Compound & Space group & experiment & Theory & Result \\
\hline
K2LiCuSi4 & Ama2, orthorhombic & - & a learned potential, harmonic, on a structure that the potential relaxed and DFT didn't & ratio of the lowest phonon gap's upper edge to its lower (1 if there is no gap) by a learned potential 1.06; zero-point energy by a learned potential 38.1 meV per atom; vibrational entropy at 298 K by a learned potential 256.0 J/(mol K) \\
BeZr2Te2 & I4/mmm & - & PET-MAD, harmonic (on a structure that the potential relaxed and DFT didn't) & ratio of the lowest phonon gap's upper edge to its lower (1 if there is no gap) by a learned potential 1; zero-point energy by a learned potential 29.7 meV per atom; vibrational entropy at 298 K by a learned potential 181.0 J/(mol K); harmonic heat capacity at 298 K by a learned potential 117.5 J/(mol K) \\
Os2Au3Al3 & P4/mmm, tetragonal & - & a learned potential, harmonic, on a structure that the potential relaxed and DFT didn't & ratio of the lowest phonon gap's upper edge to its lower (1 if there is no gap) by a learned potential 1.67; zero-point energy by a learned potential 33.8 meV per atom; vibrational entropy at 298 K by a learned potential 276.0 J/(mol K) \\
LaPrAl2 & Fm-3m & - & a learned potential, harmonic, on a structure that the potential relaxed and DFT didn't & ratio of the lowest phonon gap's upper edge to its lower (1 if there is no gap) by a learned potential 1.53; zero-point energy by a learned potential 27.8 meV per atom; vibrational entropy at 298 K by a learned potential 150.8 J/(mol K) \\
SrCO3 & R3m, rhombohedral & SrCO3 (orthorhombic, Pnma): standard entropy = 97.1 J/(mol K) (298 K); SrCO3 (strontianite, Pnma): heat capacity = 81 J/(mol K) (291 K) & PET-MAD, harmonic (on a structure that the potential relaxed and DFT didn't) & ratio of the lowest phonon gap's upper edge to its lower (1 if there is no gap) by a learned potential 2.52; zero-point energy by a learned potential 95.3 meV per atom; vibrational entropy at 298 K by a learned potential 104.0 J/(mol K); harmonic heat capacity at 298 K by a learned potential 82.0 J/(mol K) \\
Cs5Rb2Ni2F11 & I4mm, tetragonal & - & a learned potential, harmonic, on a structure that the potential relaxed and DFT didn't & ratio of the lowest phonon gap's upper edge to its lower (1 if there is no gap) by a learned potential 1.09; zero-point energy by a learned potential 32.2 meV per atom; vibrational entropy at 298 K by a learned potential 704 J/(mol K) \\
BeZnGe2Sb4 & I-4, tetragonal & - & PET-OMAD, harmonic (on a structure that the potential relaxed and DFT didn't) & ratio of the lowest phonon gap's upper edge to its lower (1 if there is no gap) by a learned potential 1.18; zero-point energy by a learned potential 33.1 meV per atom; vibrational entropy at 298 K by a learned potential 285.6 J/(mol K); harmonic heat capacity at 298 K by a learned potential 184.0 J/(mol K) \\
U3O6F & C2/m, monoclinic & - & PET-OMat, harmonic, on a structure that the potential relaxed and DFT didn't & ratio of the lowest phonon gap's upper edge to its lower (1 if there is no gap) by a learned potential 1; zero-point energy by a learned potential 50.5 meV per atom; vibrational entropy at 298 K by a learned potential 253 J/(mol K) \\